First-principles data

DFT-HSE06 gives TiGeO4 [#12] a calculated direct band gap of 4.779 eV and a median photon energy hν for optical transitions of 8.955 eV. r2SCAN with HSE06 band edges gives the point defect Pb_{Bi} in Rb2Bi2(SeO3)3F2 [#8] (Wyck. 2a, frac. coords. 0.71 0 0.18) an E(0/+1) - E_VBM of 0.90 eV, an E_CBM - E(0/+1) of 3.63 eV, an E(-1/0) - E_VBM of 1.09 eV and an E_CBM - E(-1/0) of 3.44 eV. HSE06 with r2SCAN's spin-orbit shift gives a bilayer with GeH on top of PtTeSe a calculated bandgap of PtTeSe of 1.131 eV and a calculated bandgap of GeH of 1.952 eV. r2SCAN-L predicts that HfTiSe2Te2 [#156] has a density of states within about 0.2 eV of the Fermi energy of 0.288 states/eV per atom. r2SCAN+rVV10 gives cubic ZrIr3(111) on top of monoclinic Te2O5(001) a minimum interfacial distance of 2.04 angstrom and an interface dipole of -0.72 eV. DFT-r2SCAN gives Sc4PdInAl2 [#166] a bare intraband plasma frequency ħω_p of 3.23 eV, a lowest bare plasma energy over all polarisations of 3.11 eV, an energy of the lowest plasmon mode of 13.33 eV, an absorptance averaged over the solar spectrum in the opaque limit of 48 %, a visible transmittance T_vis at a film thickness of 10 nm of 29 % and a width of the hyperbolic region of 0.00 eV. DFT-HSE06 predicts that K3P6N11 [#213] has a calculated electronic band gap of 5.40 eV. r2SCAN+rVV10 gives hexagonal Ta2GaC(0001) on top of orthorhombic AlGaN2(100) [wurtzite (11-20)] (remark: this method failed a lab check: work of separation) an interfacial work of separation of 3.20 J/m^2. DFT-r2SCAN gives Ti4MoGa3 [#139] a Ti 3d partial density of states at the Fermi level per eV per Ti atom of 1.00, a Mo 4d partial density of states at the Fermi level per eV per Mo atom of 0.18, a Ga 4s partial density of states at the Fermi level per eV per Ga atom of 0.006 and a Ga 4p partial density of states at the Fermi level per eV per Ga atom of 0.099. DFT-HSE06 predicts that the point defect V_{Sr} in double perovskite Sr2InNbO6 [#14] has an E_CBM - E(+1/+2) of 4.44 eV. DFT-r2SCAN predicts that ScNiZnAl [F-43m] has an unscreened plasma frequency of 4.22 eV, a root-mean-square Fermi velocity of 4.85 ×10⁵ m/s and a ρ0 × λ of 13.8 ×10⁻¹⁶ Ω m². DFT-r2SCAN predicts that Ru2NbSn [#139] has an optical reflectivity R at 450 nm of 61 %, an optical reflectivity R at 550 nm of 57 %, an optical reflectivity R at 633 nm of 53 % and an optical reflectivity R at 650 nm of 53 %. LAK gives MoTaV2Ge2 [#99] a formation energy from the elements of -0.27 eV atom⁻¹. r2SCAN+rVV10 gives C6H10N20O6 [#2] an energy above the hull (EAH) of 489 meV atom⁻¹, a cohesion energy of 4.34 eV atom⁻¹ and a crystallographic density Dx of 1.90 g/cm3. DFT-r2SCAN gives SrPbHf2O6 [#44] an electron band mass of 0.51 mₑ. DFT-r2SCAN gives 6H-rubidium magnesium trifluoride a valence-band separation Ev1 − Ev2 of 0.00 eV. r2SCAN+SOC predicts that HfFeGa [#38] has a magnetization due to electron spin of 0.16 T. DFT-r2SCAN predicts that Ni2Al5Se2 [#166] has a net magnetization of 0.00 μ_B/atom. DFT-r2SCAN predicts that Rb2XeF8 [Imm2] has a nearest-neighbour bond length d(Xe–F) of 2.01 angstrom and a nearest-neighbour bond length d(Rb–F) of 2.72 angstrom. r2SCAN with HSE06 band edges gives the point defect O_{Sb} in half-Heusler YPdSb an E(-1/0) - E_VBM of 0.22 eV and an E_CBM - E(-1/0) of 0.22 eV. DFT-r2SCAN gives MgRu2Al2 [#127] a N(EF) of 0.30 per eV per atom. DFT-HSE06 gives CaNi4O8 [#166] a calculated minimum direct band gap of 1.76 eV. r2SCAN+rVV10 predicts that the point defect V_{Ni}[0] (site 1 of 2) in RhFeNi2O6 [#146] (40-atom simulation cell) has a net spin magnetisation per cell of 24 μ_B and a largest on-site spin moment of 3.726 μ_B. r2SCAN+D3(BJ)-ATM predicts that Si2CGe [#115] has a calculated electronic band gap of 0.00 eV.